Calculated properties

Q: What does r²SCAN give for monoclinic zinc titanium vanadium nitride (ZnTi3V2N6) [Pc]?
A: The unit cell volume is 232.8 Å³, the number of formula units Z is 2 and the volume per atom is 9.700 Å³.

Task: estimate the rev-vdW-DF2 result for trigonal ordered MoS0.5Se1.25Te0.25 [P3m1].
Answer: unit cell volume 244.2 Å³ and number of atoms in the cell 12

Q: What does PBEsol give for monoclinic intermetallic Rh2CuAl5 [Pm]?
A: The unit cell volume (8 atoms) is 111.7 Å³.

Q: What does LDA give for trigonal cadmium mercury sulfide (Cd2HgS3) [P3m1]?
A: The unit cell volume is 147.1 Å³ and the number of atoms in the cell is 6.

Task: estimate the HSE06 result for cubic intermetallic Nb6IrPt [Pm-3].
Answer: unit cell volume 135.7 Å³ and number of atoms in the cell 8

Q: What does LDA give for hexagonal MoSeTe [P-6m2]?
A: The unit cell volume is 131.6 Å³ and the number of atoms in the cell is 6.

Q: What does r2SCAN+rVV10 give for Rb2LaUSe4 [P2/m]?
A: The unit cell volume (Z = 1) is 263.4 Å³.

Q: What does r²SCAN give for PdBi [P63/mmc]?
A: The unit cell volume is 180.9 Å³, the number of atoms in the cell is 8 and the volume per atom is 22.61 Å³.

Q: What does PBEsol give for orthorhombic OSb2Si2 [Cmc21]?
A: The unit cell volume (Z = 4) is 465.6 Å³.

Task: estimate the r²SCAN result for tetragonal intermetallic Ag2Zr2Zn [I4/mmm].
Answer: unit cell volume (10 atoms) 186.9 Å³

Task: estimate the r2SCAN+U+rVV10 result for orthorhombic AtBaMnO2 [Cmcm].
Answer: unit cell volume 489.0 Å³ and number of formula units Z 4

Q: What does PBEsol give for triclinic CdS2Se4Zn5 [P1]?
A: The unit cell volume (12 atoms) is 266.3 Å³.

Q: What does r²SCAN give for monoclinic calcium zinc tungsten oxide (CaZnWO5) [C2/c]?
A: The unit cell volume (64 atoms) is 1012 Å³.

Q: What does WC give for tetragonal Ni6S2Sb [I4mm]?
A: The unit cell volume (Z = 2) is 235.8 Å³.

Task: estimate the PBE result for triclinic intermetallic Pd7Ga2 [P-1].
Answer: unit cell volume 272.7 Å³ and number of atoms in the cell 18

Task: estimate the r2SCAN+rVV10 result for monoclinic F2MoO4Ti [Pc].
Answer: unit cell volume (16 atoms) 201.6 Å³ and volume per atom 12.60 Å³